First-principles data

Calculations on AgAuSbTe₃ [P2₁/m, no. 11] with r2SCAN+rVV10 yield a Bader volume averaged over Ag sites of 20.1 Å^3, a Bader volume averaged over Au sites of 22.9 Å^3, a Bader volume averaged over Sb sites of 25.1 Å^3 and a Bader volume averaged over Te sites of 32.2 Å^3.

Calculations on Y8PtTe4S3 [R-3m] with r2SCAN+rVV10 yield a Bader volume averaged over Y sites of 16.2 Å^3, a Bader volume averaged over Pt sites of 36.2 Å^3, a Bader volume averaged over Te sites of 39.2 Å^3 and a Bader volume averaged over S sites of 28.5 Å^3.

Calculations on Na₃ReO₄(OH)₂ [P2₁/m, no. 11] with r2SCAN yield a Bader volume averaged over Na sites of 8.6 Å^3, a Bader volume averaged over Re sites of 9.1 Å^3, a Bader volume averaged over O sites of 16.4 Å^3 and a Bader volume averaged over H sites of 2.3 Å^3.

Calculations on Cs₂RbTl₃Br₆ [C2/m, no. 12] with r2SCAN+rVV10 yield a Bader volume averaged over Cs sites of 39.6 Å^3, a Bader volume averaged over Rb sites of 29.9 Å^3, a Bader volume averaged over Tl sites of 34.3 Å^3 and a Bader volume averaged over Br sites of 43.8 Å^3.

With r2SCAN, we obtain for Na₅AgCl₆ [C2/m, no. 12] a Bader volume averaged over Na sites of 9.1 Å^3, a Bader volume averaged over Ag sites of 20.0 Å^3 and a Bader volume averaged over Cl sites of 32.9 Å^3.

Calculations on ScMgPt [Pnma, no. 62] with r2SCAN yield a Bader volume averaged over Sc sites of 11.8 Å^3, a Bader volume averaged over Mg sites of 6.3 Å^3 and a Bader volume averaged over Pt sites of 38.7 Å^3.

Calculations on Fe₅V₁₄O₃₂ [P1, no. 1] with r2SCAN+U yield a Bader volume averaged over Fe sites of 9.3 Å^3, a Bader volume averaged over V sites of 7.4 Å^3 and a Bader volume averaged over O sites of 12.5 Å^3.

Calculations on Ni₂AuGe₄ [R3̄m, no. 166] with r2SCAN yield a Bader volume averaged over Ni sites of 12.2 Å^3, a Bader volume averaged over Au sites of 22.0 Å^3 and a Bader volume averaged over Ge sites of 16.1 Å^3.

With r2SCAN+U, we obtain for PmMnO3 [Pnma] a Bader volume averaged over Pm sites of 15.2 Å^3, a Bader volume averaged over Mn sites of 7.7 Å^3 and a Bader volume averaged over O sites of 12.3 Å^3.

With r2SCAN, we obtain for Sr₆Ag₂S [P2₁/c, no. 14] a Bader volume averaged over Sr sites of 30.3 Å^3, a Bader volume averaged over Ag sites of 66.4 Å^3 and a Bader volume averaged over S sites of 36.3 Å^3.

Calculations on MnSb₃ [Im3̄, no. 204] with r2SCAN+rVV10 yield a Bader volume averaged over Mn sites of 14.1 Å^3 and a Bader volume averaged over Sb sites of 31.3 Å^3.

With r2SCAN, we obtain for ScRuIr₂B [P4/mmm, no. 123] a Bader volume averaged over Sc sites of 9.7 Å^3, a Bader volume averaged over Ru sites of 16.3 Å^3, a Bader volume averaged over Ir sites of 18.7 Å^3 and a Bader volume averaged over B sites of 5.6 Å^3.

Calculations on Na₄PaNp₃Se₈ [R3̄m, no. 166] with r2SCAN+rVV10 yield a Bader volume averaged over Na sites of 9.5 Å^3, a Bader volume averaged over Pa sites of 21.9 Å^3, a Bader volume averaged over Np sites of 22.2 Å^3 and a Bader volume averaged over Se sites of 36.6 Å^3.

Calculations on CsLaMgSe₃ [Cmcm, no. 63] with r2SCAN+rVV10 yield a Bader volume averaged over Cs sites of 40.0 Å^3, a Bader volume averaged over La sites of 22.1 Å^3, a Bader volume averaged over Mg sites of 6.6 Å^3 and a Bader volume averaged over Se sites of 44.1 Å^3.

Calculations on YAu3Al [P21/m] with r2SCAN yield a Bader volume averaged over Y sites of 15.0 Å^3, a Bader volume averaged over Au sites of 24.8 Å^3 and a Bader volume averaged over Al sites of 7.4 Å^3.

With r2SCAN, we obtain for Ti8GaSb2 [C2/m] a Bader volume averaged over Ti sites of 14.5 Å^3, a Bader volume averaged over Ga sites of 22.8 Å^3 and a Bader volume averaged over Sb sites of 29.2 Å^3.

Calculations on LiAgPtCl₆ [P3̄1c, no. 163] with r2SCAN yield a Bader volume averaged over Li sites of 3.5 Å^3, a Bader volume averaged over Ag sites of 19.1 Å^3, a Bader volume averaged over Pt sites of 14.5 Å^3 and a Bader volume averaged over Cl sites of 26.8 Å^3.

Calculations on Sc₄NiC₂Bi [P6̄m2, no. 187] with r2SCAN yield a Bader volume averaged over Sc sites of 10.7 Å^3, a Bader volume averaged over Ni sites of 22.8 Å^3, a Bader volume averaged over C sites of 18.3 Å^3 and a Bader volume averaged over Bi sites of 33.6 Å^3.

Calculations on V₉O₁₇ [P1, no. 1] with r2SCAN+U yield a Bader volume averaged over V sites of 7.1 Å^3 and a Bader volume averaged over O sites of 11.6 Å^3.

With r2SCAN, we obtain for post-perovskite NaZnF₃ a Bader volume averaged over Na sites of 7.8 Å^3, a Bader volume averaged over Zn sites of 8.5 Å^3 and a Bader volume averaged over F sites of 13.3 Å^3.

With r2SCAN, we obtain for YFeAl11 [C2/m] a Bader volume averaged over Y sites of 16.4 Å^3, a Bader volume averaged over Fe sites of 23.0 Å^3 and a Bader volume averaged over Al sites of 15.8 Å^3.

With r2SCAN, we obtain for Fe₃Rh₄Ge [P4/mmm, no. 123] a Bader volume averaged over Fe sites of 10.2 Å^3, a Bader volume averaged over Rh sites of 16.0 Å^3 and a Bader volume averaged over Ge sites of 12.3 Å^3.

Calculations on Y₂RuAg [Fm3̄m, no. 225] with r2SCAN yield a Bader volume averaged over Y sites of 15.6 Å^3, a Bader volume averaged over Ru sites of 29.6 Å^3 and a Bader volume averaged over Ag sites of 24.9 Å^3.

Calculations on Pa₃Sb₄ [I4̄3d, no. 220] with r2SCAN+rVV10 yield a Bader volume averaged over Pa sites of 23.1 Å^3 and a Bader volume averaged over Sb sites of 30.7 Å^3.